{"formula": "Rb2BaThO4", "sg": "P2/m", "xc": "r2SCAN", "Th quadrupolar coupling constant CQ (absolute value) [MHz]": 4066, "Th NQR frequency ν_NQR (highest line) [MHz]": 1209}